PbSnO3 (Amm2) | MACE-MPA-0 (machine-learned potential) | volume of the unit cell (Z = 2) 143.4 Å³
sphalerite-type CdTe | PET-OMat-S+D3(BJ) (machine-learned potential) | volume of the unit cell 277.9 Å³ | number of atoms in the cell 8
Zr2CN (P4/mmm) | PBE | volume of the unit cell 50.16 Å³ | number of atoms in the cell 4 | volume per atom 12.54 Å³
CaN2 (I4/mmm) | PBEsol | volume of the unit cell 74.19 Å³ | number of formula units Z 2
Ti2MoAs5 (Cm) | r²SCAN+rVV10 | volume of the unit cell 2778 Å³ | number of atoms in the cell 160
MnO3Cl (Cmc21) | rVV10 | volume of the unit cell 333.3 Å³ | number of atoms in the cell 20
BaLiZnAl (R3m) | SevenNet-0 (machine-learned potential) | volume of the unit cell (hexagonal axes, 12 atoms) 312.4 Å³ | volume per atom 26.03 Å³
SnPbSeTe (P4/nmm) | PBEsol | volume of the unit cell (8 atoms) 237.3 Å³
HgTe (F-43m) | PBE | volume of the unit cell (Z = 4) 295.5 Å³
LiGdSeS (R3m) | r2SCAN | volume of the unit cell (hexagonal axes, 12 atoms) 267.6 Å³
Sr2LaCu2Si2S (R-3m) | r2SCAN | volume of the unit cell (hexagonal axes) 561.4 Å³ | number of atoms in the cell 24
Bi4Te5S (Cm) | r²SCAN+rVV10 | volume of the unit cell 672.4 Å³ | number of formula units Z 2
Ba2Sn3O8 (C2/m) | r2SCAN | volume of the unit cell 421.6 Å³ | number of atoms in the cell 26 | volume per atom 16.21 Å³
Zn2Ga2Sn2BiSb5 (C2) | r2SCAN | volume of the unit cell (Z = 2) 749.9 Å³
PbGe2 (Imm2) | r2SCAN | volume of the unit cell 343.5 Å³ | number of atoms in the cell 12 | volume per atom 28.63 Å³
CsKPt3Se4 (Fmm2) | BEEF-vdW | volume of the unit cell (Z = 4) 1085 Å³
TiMoN2 (P-6m2) | PBE | volume of the unit cell 39.29 Å³ | number of formula units Z 1 | volume per atom 9.822 Å³
Ca2NiAl3 (R-3m) | r2SCAN | volume of the unit cell (hexagonal axes) 348.3 Å³ | number of formula units Z 3
cubic La2O3 (Ia-3) | PBEsol | volume of the unit cell 1434 Å³ | number of atoms in the cell 80
SnC6 (P6/mmm) | PBEsol (remark: doubtful: it relaxed to a cell whose proportions differ from the given one's by over 8%) | volume of the unit cell 106.6 Å³ | number of atoms in the cell 7 | volume per atom 15.23 Å³
SrCaIr2Al6 (Amm2) | PET-OMat-S (machine-learned potential) | volume of the unit cell 408.7 Å³ | number of formula units Z 2
Y8CSe3S3 (R-3m) | r2SCAN | volume of the unit cell (hexagonal axes) 1047 Å³ | number of atoms in the cell 45
NbBr2F2 (Cmmm) | rev-vdW-DF2 | volume of the unit cell 216.7 Å³ | number of formula units Z 2
MgNi2B2 (I4/mmm) | TM | volume of the unit cell (10 atoms) 96.87 Å³